{"formula": "RbTa(PO4)2", "sg": "C2/m", "xc": "r²SCAN shifted to the HSE06 gap", "static refractive index n(0)": 1.67, "high-frequency dielectric constant": 2.78, "refractive index n (λ = 589 nm)": 1.69, "birefringence Δn at long wavelengths": 0.023, "optical anisotropy Δn (589 nm)": 0.026, "Abbe number": 37}
{"formula": "perovskite TbVO3", "sg": "Pnma, No. 62", "case": "(100) surface plane, terminated by 2 O, with Tb beneath", "xc": "r²SCAN+U", "vertical relaxation of surface oxygen (negative towards the centre of the slab) [Å]": -0.21}
{"formula": "W2IrCu", "sg": "Cmmm, No. 65", "xc": "DFT (PBEsol)", "bulk modulus K [GPa]": 305}
{"formula": "BaVS3 (barium vanadium sulfide)", "sg": "Cc, No. 9", "xc": "r²SCAN and HSE06", "stiffness coefficient c46 [GPa]": 0.8}
{"formula": "CaGeF6", "sg": "P-31c, No. 163", "xc": "SCAN", "electron effective mass m* [m_e]": 0.68}
{"formula": "FrAsP2O8", "sg": "P-3, No. 147", "xc": "r²SCAN + spin-orbit coupling", "band gap Eg including spin-orbit coupling (r2SCAN) [eV]": 4.14}
{"formula": "FeIn2", "sg": "Fddd, No. 70", "case": "same cell size and shape as OsIn2", "xc": "PBEsol+DMFT", "maximum long-time d-shell magnetic moment in the paramagnetic phase [Bohr magnetons]": 1.300, "max. instantaneous d moment [Bohr magnetons]": 2.146}
{"formula": "Hf3TiZn2", "sg": "P4mm, No. 99", "xc": "r2SCAN meta-GGA", "reflectivity (450 nm) [%]": 55, "reflectivity (550 nm) [%]": 53, "reflectivity (633 nm) [%]": 51, "reflectivity (650 nm) [%]": 51}
{"formula": "La6Si7Br3", "sg": "Pmmn", "xc": "r2SCAN meta-GGA", "V/N [Å3/atom]": 26}
{"formula": "GeSc2Te4", "sg": "R-3m", "xc": "DFT-LDA", "minimum optical phonon frequency ω_min at the Γ point (imaginary modes negative) [cm-1]": 46.95}
{"formula": "PdAsS", "sg": "P2_13, No. 198", "case": "As(3d5/2) photoemission peak", "xc": "HSE06 hybrid DFT", "binding energy with respect to EF [eV]": 41.15}
{"formula": "HfSnO4", "sg": "Pca2_1, No. 29", "xc": "r²SCAN+rVV10", "V/N [Å3/atom]": 12}
{"formula": "Ba2AgAs", "sg": "Fm-3m, No. 225", "xc": "r²SCAN+rVV10", "computed minimum vertical gap between the valence and conduction bands [eV]": 0.71}
{"formula": "RuIrGaGe", "sg": "F-43m, No. 216", "xc": "r2SCAN meta-GGA", "number of electrons in occupied 4d states per Ru atom": 7.5, "barycentre of the filled part of the Ru 4d band referenced to the Fermi energy [eV]": -3.04, "number of electrons in occupied 5d states per Ir atom": 8.1, "barycentre of the filled part of the Ir 5d band referenced to the Fermi energy [eV]": -3.92, "number of electrons in occupied 4s states per Ga atom": 1.0, "barycentre of the filled part of the Ga 4s band referenced to the Fermi energy [eV]": -8.41}
{"formula": "Na2Ce(CO3)(PO4)", "sg": "P2_1/m, No. 11", "xc": "r²SCAN+U", "principal component of the electric field gradient at the phosphorus site [×10²¹ V/m²]": -1.29, "electric field gradient asymmetry η at the phosphorus nucleus": 0.91}
{"formula": "Zr2Ti2PbGa", "sg": "I4mm", "xc": "r2SCAN meta-GGA", "total magnetic moment per atom [μB per atom]": 0.4}
{"formula": "ScTi2", "sg": "P-62m, No. 189", "xc": "r2SCAN meta-GGA", "total magnetic moment per atom [μB per atom]": 0.0}
{"formula": "auricupride (Cu3Au)", "experiment": "a = 3.747 Å (L1_2)", "xc": "BEEF-vdW", "a-axis length [Å]": 3.823}
{"formula": "P63/mmc Ti(10-11) on Pm-3m NbIr3(100)", "xc": "r²SCAN+rVV10", "interface separation energy [J/m²]": 6.79, "minimum distance across the interface d_min [Å]": 2.45, "contact potential difference [eV]": -0.861}
{"formula": "RhPt6Zn", "sg": "P4/mmm, No. 123", "xc": "r2SCAN meta-GGA", "first-neighbor distance r(Pt–Pt) [Å]": 2.75, "nearest-neighbour bond length d(Pt–Zn) [Å]": 2.75, "nearest-neighbour bond length d(Rh–Pt) [Å]": 2.76}
{"formula": "BaSnP2Se8", "sg": "P-3, No. 147", "xc": "r²SCAN+rVV10", "rms atomic displacement of barium per Cartesian direction at 298 K [Å]": 0.145, "rms atomic displacement of tin per Cartesian direction at 298 K [Å]": 0.109, "rms atomic displacement of phosphorus per Cartesian direction at 298 K [Å]": 0.100, "rms atomic displacement of selenium per Cartesian direction at 298 K [Å]": 0.130}
{"formula": "OsMo2Te4", "sg": "P-1, No. 2", "xc": "r²SCAN+rVV10", "V/N [Å3/atom]": 25}
{"formula": "CsMoO(P2O7)", "sg": "P21/c", "xc": "r²SCAN+U", "mh* along a [m_e]": 2.0}
{"formula": "MoS1.767Te0.233", "sg": "P63/mmc", "case": "random alloy", "xc": "r²SCAN+rVV10", "mixing energy [meV per atom]": 13.2, "symmetric Margules parameter W [eV per shared site]": 0.192, "density [g/cc]": 5.24, "excess volume relative to Vegard's law [%]": 2.1}
{"formula": "Tc3Zr on amorphous Al2O3", "xc": "r2SCAN meta-GGA", "remark": "a learned potential made the glass", "work function of the separated electrode [eV]": 3.860, "unrelaxed interfacial separation energy per unit area [J/m²]": 2.585}
{"formula": "KNaIrCl6", "sg": "P-31c, No. 163", "xc": "r²SCAN+rVV10 shifted to the HSE06 gap", "refractive index perpendicular to the c axis at 589 nm": 1.81, "refractive index for 589 nm light polarised parallel to the c-axis": 1.80}
{"formula": "MnNi6Ir2", "sg": "P-1, No. 2", "xc": "r2SCAN meta-GGA", "stiffness coefficient c24 [GPa]": 19.0, "stiffness coefficient c25 [GPa]": -10.3, "stiffness coefficient c26 [GPa]": 42.5, "stiffness coefficient c34 [GPa]": -30.5, "stiffness coefficient c35 [GPa]": -21.3, "stiffness coefficient c36 [GPa]": -31.1}
{"formula": "In2Te", "sg": "P-3m1, No. 164", "case": "(02-21) surface plane", "xc": "r2SCAN meta-GGA", "surface energy σ [J/m²]": 0.2}
{"formula": "tetragonal NiSi3P4(101)/hexagonal GaN(11-20) heterostructure", "xc": "r²SCAN+rVV10 with HSE06 band edges", "ΔEv (NiSi3P4 relative to GaN) [eV]": 1.83, "ΔEc (NiSi3P4 relative to GaN) [eV]": -0.45}
{"formula": "Hf2Pt2InBi", "sg": "I-42d, No. 122", "xc": "HSE06 hybrid DFT", "computed minimum vertical gap between the valence and conduction bands [eV]": 1.05, "bandgap calculated with spin–orbit coupling (SOC) [eV]": 0.95, "computed minimum direct band gap with spin-orbit coupling [eV]": 0.95}
{"formula": "TaIrAu", "sg": "Imm2", "xc": "r2SCAN meta-GGA", "average Bader volume of Ta [Å^3]": 12.6, "average Bader volume of Ir [Å^3]": 18.2, "average Bader volume of Au [Å^3]": 17.8}
{"formula": "NaGdPo2", "sg": "R-3m, No. 166", "xc": "r²SCAN+rVV10", "total magnetic moment per atom [μB per atom]": 0.0}